formula, symmetry, system, theory, remark, result
tetragonal TaAgAl₂, P4/mmm, -, r2SCAN, -, ε_1 at 633 nm 6.6; ε_2 at 633 nm 14
Sr2Au3Zn4In, P-4m2, -, r2SCAN, -, average Sr Bader charge 1.43 e; average Au Bader charge -1.12 e; average Zn Bader charge 0.12 e; average In Bader charge 0.01 e
cubic ZrO₂(111) with a LaSe(100) overlayer, -, -, r2SCAN+rVV10, this method failed a lab check: work of separation, work of separation per unit area 0.80 J m-2
orthorhombic CsSmSiS₄, P2₁2₁2₁, Cs_Sm defect, r2SCAN+rVV10 with HSE06 band edges, -, emission FWHM at 300 K for electron capture in charge state -1 0.51 eV
tetragonal Cr₃GaN, P4̄m2, "(110) surface, 2 Cr termination above CrGaN", r2SCAN, -, E_vac − E_F 3.9 eV
monoclinic KZr₂Te₄, C2/m, -, r2SCAN+rVV10, -, shortest Zr–Te bond length 2.91 Å; shortest K–Te bond length 3.46 Å
monoclinic Sr₂Tc₂Si₂C, C2/m, -, r2SCAN, -, plasma energy ħω_p 2.67 eV; rms band velocity at the Fermi level 3.09 ×10⁵ m/s; ρλ 23.2 ×10⁻¹⁶ Ω m²; lowest plasma frequency ω_p 1.75 eV; plasma frequency along the direction where it is highest 3.78 eV; resistivity–mean free path product along the best axis 12.2 ×10⁻¹⁶ Ω m²
monoclinic C₁₃H₂₀O₅, P2₁, -, r2SCAN+rVV10, -, energy offset between the first and second valence bands 0.00 eV
monoclinic SnB₂S₄, P2₁/c, -, r2SCAN, -, elastic stiffness constant C11 57.1 GPa; elastic stiffness constant C12 22.3 GPa; elastic stiffness constant C13 26.2 GPa; elastic stiffness constant C22 88.2 GPa; elastic stiffness constant C23 21.5 GPa; elastic stiffness constant C33 96.3 GPa
rhombohedral Sr₇Y₆SF₃₀, R3̄, -, r2SCAN, -, shortest Y–F bond length 2.25 Å; shortest Sr–F bond length 2.49 Å; shortest Y–S bond length 2.92 Å
hexagonal KZnAs, P6₃/mmc, absolute temperature 600 K, r2SCAN+rVV10, -, κ-weighted median phonon group velocity for transport along the most conductive direction 2.2 km s⁻¹; median relaxation time τ of the heat carriers in the direction of maximum thermal conductivity 3.9 ps
hexagonal Zr₄GaC₂As, P6̄m2, -, r2SCAN, -, EFG tensor eigenvalue V_zz for As -4.81 ×10²¹ V/m²; As-site field-gradient asymmetry parameter 0.00; As quadrupolar coupling magnitude 36.2 MHz; highest-frequency As NQR line 18.1 MHz